InGaAlN3 (Cm) | PBEsol | lowest zone-center optical phonon frequency (negative if imaginary) 135.0 cm-1
Sn3Hg3S2Te4 (P4mm), keeping the Pb3Sn3S2Te4 lattice | PBEsol | average nearest-neighbour interatomic distance 2.826 Å | ⟨dNN⟩ (Hg site, 6-fold coordination) 3.109 Å